{"compound": "Li2Si2O5", "space_group": "Pbcn", "method": "r2SCAN meta-GGA", "highest LO frequency of the IR-active modes [1/cm]": 1272}
{"compound": "P6422 TaSi2(10-10) on Pbam Pb3O4(100)", "method": "r2SCAN+rVV10", "shortest distance across the interface [Å]": 1.68, "dipole potential step across the interface [eV]": -0.84}
{"compound": "Np2N2Se", "space_group": "P-3m1", "method": "r2SCAN meta-GGA", "E(VB) − E(VB−1) in the spin channel of the valence-band maximum [eV]": 0.29}
{"compound": "CaO2", "space_group": "I4/mmm", "system": "p-type carriers", "method": "r2SCAN + spin-orbit coupling", "S (300 K, doping 1e+18 cm⁻³) [uV/K]": 734, "S (300 K, doping 1e+19 cm⁻³) [uV/K]": 536, "S (300 K, doping 1e+20 cm⁻³) [uV/K]": 338, "S (300 K, doping 1e+21 cm⁻³) [uV/K]": 150}
{"compound": "RbSc3F10", "space_group": "Pmma", "system": "p-type carriers", "method": "HSE06 + spin-orbit coupling", "(PF/τ)_max (300 K) [×10¹⁰ W/(m K² s)]": 16, "(PF/τ)_max (600 K) [×10¹⁰ W/(m K² s)]": 18, "(PF/τ)_max (900 K) [×10¹⁰ W/(m K² s)]": 17}
{"compound": "Ba5Al2Si7", "space_group": "C2/m", "method": "r2SCAN meta-GGA", "(ρλ)_max (worst transport axis) [×10⁻¹⁶ Ω m²]": 112}
{"compound": "Sc2MnNi2", "space_group": "Immm", "method": "r2SCAN meta-GGA", "remark": "not the ground state", "R(589 nm) [%]": 51.23, "index of refraction at 589 nm": 3.033, "imaginary refractive index (589 nm)": 2.935, "index of refraction at 193 nm": 0.990, "imaginary refractive index (193 nm)": 1.876}
{"compound": "Hf2Ga", "space_group": "I4/mcm", "method": "r2SCAN meta-GGA", "λep": 0.55, "partial λ of the lowest three phonon branches relative to λ_tot [%]": 27, "superconducting transition temperature [K]": 1.5, "superconducting critical temperature Tc (anisotropic calculation) [K]": 1.7, "superconducting transition temperature from the McMillan formula [K]": 1.7, "Tc^AD [K]": 1.7, "experiment": "superconducting temperature = 0.21 K (C16 (Al2Cu type))"}
{"compound": "Ba4PtTi2O10", "space_group": "Cmce", "system": "Ti on Pt's site, in the growth that favours it most", "method": "r2SCAN with HSE06 band edges", "formation energy with the Fermi level at midgap [eV]": 0.21}
{"compound": "wurtz-kesterite Li2ZnSnS4", "method": "r2SCAN meta-GGA", "E_f [eV/atom]": -1.05}
{"compound": "FeSi-type RuSi", "space_group": "P213", "system": "Ge on Si's site, in the growth that favours it most", "method": "r2SCAN with HSE06 band edges", "formation energy with the Fermi level at midgap [eV]": 0.12}
{"compound": "FeNiB", "space_group": "P4/nbm", "method": "r2SCAN meta-GGA", "E_f [eV/atom]": -0.23}